LuAg (Pm-3m) / vdW-DF-cx / unit cell volume 43.10 Å³ / number of formula units Z 1 / volume per atom 21.55 Å³
C$_{11}$H$_{11}$ClN$_{4}$O$_{2}$ (Cc, no. 9) / r2SCAN+rVV10 / unit cell volume 1109 Å³ / number of atoms in the cell 116
ordered Si$_{1.5}$Ge$_{1.5}$N$_{4}$ (R3, no. 146) / MACE-MPA-0 (machine-learned potential) / unit cell volume (hexagonal axes) 450.5 Å³ / number of atoms in the cell 42
GeN$_{3}$Ta (Pmn2$_{1}$, no. 31) / DFT-r2SCAN / unit cell volume (Z = 2) 122.6 Å³
NiCu2In (P4/mmm) / DFT-PBEsol / unit cell volume 52.66 Å³ / number of formula units Z 1 / volume per atom 13.16 Å³
AlCa$_{5}$Pb$_{4}$ (P4/mmm, no. 123) / DFT-HSE06 / unit cell volume 292.4 Å³ / number of atoms in the cell 10
In$_{2}$MgS$_{6}$Ti (R3, no. 146) / DFT-PBEsol / unit cell volume (hexagonal axes, 30 atoms) 609.8 Å³
AgInSTe (Cc, no. 9) / DFT-HSE06 / unit cell volume 466.4 Å³ / number of formula units Z 4 / volume per atom 29.15 Å³